Simulation summary

According to vdW-DF-cx, TlPbI3 (Cmcm, #63) has a formation enthalpy of -0.61 eV atom⁻¹.

According to DFT (r2SCAN), RhCu3Ga3 (P63/m) has a bulk resistivity times mean free path along the axis where the product is largest of 16.3 ×10⁻¹⁶ Ω m².

According to r2SCAN + SOC, holes in the valence band of Ag2HgGeTe2Se2 (C2, #5) (remark: The undoped crystal's own electrons and holes change the coefficient by 10 μV/K or more up to 10¹⁸ per cm³ at 300 K, up to 10¹⁹ at 600 K and up to 10²⁰ at 900 K, and the second set's often at heavier doping and lower temperature too. Those values, of which some even have their sign reversed, hang on the gap, and on giving electrons and holes the same relaxation time. r2SCAN usually makes a gap too narrow. HSE06 gives these bands a gap of 0.46 eV) has a S (300 K, doping 1e+18 cm⁻³) of 312 μV/K, a S (300 K, doping 1e+19 cm⁻³) of 222 μV/K, a S (300 K, doping 1e+20 cm⁻³) of 117 μV/K and a S (300 K, doping 1e+21 cm⁻³) of 61 μV/K.

At the r2SCAN+U level, NiGeO3 (R-3, #148) shows a theoretical E_g of 3.70 eV.

At the DFT (r2SCAN) level, MnFe3P2 (Pm, #6) shows a 3d orbital population per Mn atom (occupied states) of 5.7, an occupied Mn 3d band center relative to the Fermi level of -3.02 eV, a 3d orbital population per Fe atom (occupied states) of 6.9, an occupied Fe 3d band center relative to the Fermi level of -2.77 eV, a 3p orbital population per P atom (occupied states) of 3.8 and an occupied P 3p band center relative to the Fermi level of -5.85 eV.

At the r2SCAN+rVV10 level, Ta3CSe3 (R-3) shows a 400–700 nm absorption cross section per volume of a sphere in water in the small-particle limit of 12 μm²/μm³ and a 700–1350 nm absorption cross section per volume of a sphere in water in the small-particle limit of 4.1 μm²/μm³.

At the hybrid DFT (HSE06) level, Mg2Sc2Sn2O9 (P3c1) shows a cell volume per atom of 11.3 Å³/atom.

At the r2SCAN+rVV10 level, La4Au3Sb8 (P-4m2, #115) shows a mean atoms-in-molecules (AIM) charge on La of 1.53 e, a mean atoms-in-molecules (AIM) charge on Au of -0.70 e and a mean atoms-in-molecules (AIM) charge on Sb of -0.50 e.

At the r2SCAN + SOC level, Ca5Ge3O11 (P-1, #2) shows an E_g (r2SCAN+SOC) of 4.11 eV.

According to r2SCAN+U shifted to the HSE06 gap, CuMn2(PO4)3 (P-1, #2) has a theoretical E_onset − E_g of 0.09 eV, a direct absorption onset at α = 10 μm⁻¹ of 3.03 eV, an α_dir(589 nm) of 0.00 per μm and an ideal solar cell efficiency for a 0.5 μm thick absorber with direct absorption only of 9.4 %.

According to DFT (r2SCAN), MnNiPt6 (P4/mmm) has a mean atoms-in-molecules (AIM) charge on Mn of 1.13 e, a mean atoms-in-molecules (AIM) charge on Ni of 0.56 e and a mean atoms-in-molecules (AIM) charge on Pt of -0.28 e.

At the DFT (r2SCAN) level, SrPtSbO6 (P312, #149) shows a 2p orbital population per O atom (occupied states) of 5.0 and an occupied O 2p band center relative to the Fermi level of -3.00 eV.